Within r2SCAN+U fit to orders, NaMnCrO4 in Imma (transition: Curie) is found to have a θ_CW (fit to energies of magnetic configurations) of 168 K, a spin-wave bandwidth (total-energy mapping method) of 54 meV and a spin stiffness D (fit to magnetic orderings) of 30 meV Å². Within PBE+U fit to orders, VOF in Pmn21 (transition: Curie) is found to have a θ_CW (fit to energies of magnetic configurations) of 392 K, a spin-wave bandwidth (total-energy mapping method) of 177 meV and a spin stiffness D (fit to magnetic orderings) of 115 meV Å². In the lab, VOF (rutile, P42/mnm) shows a Curie-Weiss temperature of -10 K.